Compound	Symmetry	System	Method	Remark	Defect formation enthalpy with the Fermi energy at midgap [eV]
monoclinic NaSbS₂	-	Te atom occupying a Sb lattice site, Δμ at the growth limit of lowest defect ΔHf	r2SCAN with HSE06 band edges	-	0.20
SnCdF₆	R3̄	F-site vacancy, Δμ at the growth limit of lowest defect ΔHf	r2SCAN with HSE06 band edges	-	-0.10
Hg₂MgS₃	Imm2	H at an interstitial site, Δμ at the growth limit of lowest defect ΔHf	r2SCAN+rVV10 with HSE06 band edges	-	0.74
FeSbSe	P2₁/c	O atom occupying a Se lattice site, Δμ at the growth limit of lowest defect ΔHf	r2SCAN with HSE06 band edges	-	1.71
YCuSe2	C2/m	Se vacancy, site 4i at 0.38 0 0.71, in the growth that favours it most	r2SCAN with HSE06 band edges	further charges may be stable	3.24
monoclinic TaLaO₄	-	H at an interstitial site, Δμ at the growth limit of lowest defect ΔHf	r2SCAN with HSE06 band edges	-	0.05
Al₂GaCu₃Se₆	C2	Mg atom occupying a Ga lattice site, Δμ at the growth limit of lowest defect ΔHf	r2SCAN with HSE06 band edges	-	0.01
Ga₂CuAgO₄	P6̄m2	Ga-on-Cu antisite defect, Δμ at the growth limit of lowest defect ΔHf	r2SCAN with HSE06 band edges	further charges may be stable	2.82